{"compound": "Ti2NiAs2", "space_group": "#194", "method": "r²SCAN", "Vzz at the Ti nucleus [×10²¹ V/m²]": -0.88, "titanium electric field gradient (EFG) asymmetry parameter": 0.00, "Ti quadrupolar coupling magnitude [MHz]": 5.23, "highest ν_NQR(Ti) [MHz]": 1.12, "Vzz at the Ni nucleus [×10²¹ V/m²]": -2.23, "nickel electric field gradient (EFG) asymmetry parameter": 0.00}
{"compound": "W2CoRh", "space_group": "#1", "method": "HSE", "DOS within ~0.4 eV of EF [states/eV per atom]": 0.617}
{"compound": "CaTi2SnO6", "space_group": "#38", "method": "HSE", "electronic part of the relative permittivity (εel)": 4.70, "optical index n": 2.17, "birefringence Δn": 0.041, "reflectance in the transparent region below the gap": 0.136, "clamped-ion polarisability [Å³ per formula unit]": 16.9}
{"compound": "BaCa2MgSi2O8", "space_group": "P-3", "system": "N on O's site, site 6g at 0.12 0.35 0.68", "method": "r²SCAN with HSE06 band edges", "ZPL (e⁻ capture at q = 0) [eV]": 4.34, "structural relaxation energy after a defect of charge 0 captures an electron [eV]": 1.28, "average phonon energy ⟨ħω⟩ for electron trapping at a defect of charge 0 [meV]": 73, "S (Huang–Rhys, lower bound) for e⁻ capture at q = 0": 17.7, "luminescence band maximum for radiative capture of an electron by the defect with charge 0 [eV]": 3.06}
{"compound": "LaSc3O6", "space_group": "#57", "system": "no spin", "method": "r²SCAN+rVV10", "formation energy from the elements [eV per atom]": -3.9}
{"compound": "BiRhTiO6", "space_group": "#149", "system": "at 600 K", "method": "r²SCAN", "cubic anharmonic force as a percentage of the harmonic force at classical thermal displacements": 23, "four-phonon percentage of the total scattering rate of heat-carrying phonons": 11, "coherence contribution to lattice thermal conductivity in percent": 15}
{"compound": "Na2LiNiF6", "space_group": "#139", "method": "r²SCAN+U", "energy above the convex hull [meV per atom]": 43, "density [g cm⁻³]": 3.43}
{"compound": "VSbO4", "space_group": "#109", "method": "r²SCAN", "valence band effective density of states Nv at 300 K [cm^-3]": 1.6e+20, "energy offset ΔE to the next same-spin valence band [eV]": 0.00, "absolute energy difference between the majority- and minority-spin VBMs [eV]": 2.30}
{"compound": "Cu4Al", "space_group": "P213", "method": "r²SCAN", "ħω_ph at 50% of cumulative ρ(77 K) [meV]": 13}
{"compound": "Ba2Ni(PO4)2", "space_group": "#14", "method": "r²SCAN+U", "shortest P–O bond length [angstrom]": 1.52, "shortest Ni–O bond length [angstrom]": 2.05, "shortest Ba–O bond length [angstrom]": 2.62}
{"compound": "Ca3Zn9In2", "space_group": "#71", "method": "r²SCAN", "bulk resistivity times mean free path along the axis where the product is largest [×10⁻¹⁶ Ω m²]": 18.2}
{"compound": "CuZn3InS5", "space_group": "P1", "method": "r²SCAN with spin–orbit coupling", "remark": "The undoped crystal's own electrons and holes change the coefficient by 10 μV/K or more up to 10¹⁸ per cm³ at 900 K, and the second set's often at heavier doping and lower temperature too. Those values hang on the gap, and on giving electrons and holes the same relaxation time. r2SCAN usually makes a gap too narrow. HSE06 gives these bands a gap of 2.18 eV", "carrier concentration n = p in the undoped material at 900 K [cm^-3]": 2.1e+16}
{"compound": "TlCdFCl2", "space_group": "#11", "method": "HSE", "calculated lowest direct bandgap [eV]": 4.632}
{"compound": "Ba5Pt2O9", "space_group": "P321", "system": "interstitial O, in the growth that favours it most", "method": "r²SCAN with HSE06 band edges", "remark": "further charges may be stable", "formation energy (charge 0, Fermi level at VBM) [eV]": 1.58, "formation energy (charge -1, Fermi level at VBM) [eV]": 3.04, "formation energy (charge -2, Fermi level at VBM) [eV]": 4.50}
{"compound": "Y2Ag2Cd3", "space_group": "#12", "method": "GGA-PBEsol", "volume [A^3/atom]": 22}
{"compound": "Ba2Si5N8", "space_group": "#31", "method": "r²SCAN", "frequency of the most intense Raman mode [1/cm]": 1146, "percent of the area under the Raman spectrum due to the strongest band": 12, "scattering efficiency of the most intense Raman band [×10⁻⁹ per cm per sr]": 25, "spectrally integrated Raman efficiency (all bands) [×10⁻⁹ per cm per sr]": 210, "⟨ε∞⟩": 4.61}
{"compound": "Ga3Al5PAs7", "space_group": "Pm", "method": "MACE-MPA-0 (machine-learned potential)", "lowest optical-branch frequency at the BZ center (negative for an imaginary mode) [1/cm]": 56.10}
{"compound": "Li3HoBi2S6", "space_group": "#12", "method": "r²SCAN shifted to the HSE06 gap", "refractive index extrapolated to infinite wavelength": 2.79, "electronic part of the relative permittivity (εel)": 7.77, "589 nm refractive index": 3.05, "optical birefringence (λ → ∞)": 0.146, "refractive-index anisotropy at 589 nm": 0.199, "Abbe number Vd": 8.6}
{"compound": "Tm2AlSi2", "space_group": "#71", "method": "r²SCAN", "remark": "metallic, and in good metals electrons carry most of the heat", "electronic thermal conductivity from the Wiedemann–Franz law at 300 K [W m-1 K-1]": 30, "bulk modulus divided by modulus of rigidity": 1.50, "longitudinal sound velocity [km s⁻¹]": 5.09, "transverse sound velocity [km s⁻¹]": 3.03, "Debye-averaged speed of sound [km s⁻¹]": 3.35, "ΘD [K]": 371, "minimum lattice thermal conductivity κ_min [W m-1 K-1]": 0.86}
{"compound": "NH4Y(C2O4)(SO4)·H2O", "space_group": "#14", "method": "r²SCAN+rVV10", "energy above the convex hull [meV per atom]": 12, "atomisation energy per atom [eV per atom]": 4.88, "density [g cm⁻³]": 2.76}
{"compound": "Ca2MgO3", "space_group": "P-3m1", "method": "r²SCAN", "electron DOS effective mass [m0]": 1.6, "conduction band effective density of states Nc at 300 K [cm^-3]": 5.3e+19, "ΔE to next CB [eV]": 1.80, "hole effective mass [m0]": 1.5, "density-of-states mass md* for holes [m0]": 1.5, "valence band effective density of states Nv at 300 K [cm^-3]": 4.5e+19}
{"compound": "Co2NiIn3", "space_group": "#12", "method": "HSE", "DOS within ~0.2 eV of EF [states/eV per atom]": 0.302}
{"compound": "DyPSe3S", "space_group": "#2", "system": "nitrogen on the sulfur site (N_S)", "method": "r²SCAN+rVV10 with HSE06 band edges", "emission linewidth at 300 K for electron capture by the 0 charge state [eV]": 0.41}
{"compound": "HfTaNbC2", "space_group": "#44", "method": "r²SCAN", "maximum first-shell Ta–neighbour separation r_max [angstrom]": 2.184}
{"compound": "Cs7Ni4F15", "space_group": "P21/c", "method": "r²SCAN+U", "⟨V_Bader⟩(Cs) [Å³]": 33.5, "⟨V_Bader⟩(Ni) [Å³]": 8.8, "⟨V_Bader⟩(F) [Å³]": 14.4}
{"compound": "Ta2Ni9Zn", "space_group": "P4/mmm", "method": "r²SCAN", "N(EF) including spin-orbit coupling [per eV per atom]": 0.11, "atomisation energy per atom including spin-orbit effects [eV per atom]": 5.09}
{"compound": "Ta3ZnC2", "space_group": "#194", "method": "r²SCAN", "shortest Ta–C bond length [angstrom]": 2.15, "shortest Ta–Zn bond length [angstrom]": 2.83}
{"compound": "SmFe3(BO3)4", "space_group": "#155", "method": "r²SCAN+U", "remark": "4f levels left out; 4f moments left out", "linear pressure coefficient of Eg [meV/GPa]": 16.3, "calculated dE_g/d ln V [eV]": -2.81, "calculated volume deformation potential of the minimum direct band gap [eV]": -2.87, "volume dependence of the magnetic moment, ∂ln m/∂ln V": 0.04, "bulk modulus [GPa]": 172}
{"compound": "BaZnTeO5", "space_group": "#15", "method": "r²SCAN", "energy offset between the first and second valence bands [eV]": 0.01}
{"compound": "C36H36N2O3Zn", "space_group": "#5", "method": "r²SCAN+rVV10", "CBM effective mass [m0]": 26.00}
{"compound": "LaFCl2", "space_group": "#160", "system": "+1% uniaxial strain along [1-100]", "method": "rev-vdW-DF2", "remark": "doubtful: the pseudopotential, basis or grid may have caused an error", "calculated band gap Eg [eV]": 4.3}
{"compound": "Mg2SnS4", "space_group": "#91", "method": "r²SCAN", "shear modulus [GPa]": 28.7, "modulus of elasticity [GPa]": 75.5, "negative ratio of transverse to axial strain": 0.32, "density [g cm⁻³]": 3.25, "bulk modulus [GPa]": 68.5, "universal anisotropic index": 1.2, "experiment": "Mg2SnS4 (orthorhombic, Pnma): density = 3.237 g/cm³ (single crystal, calculated from X-ray cell)"}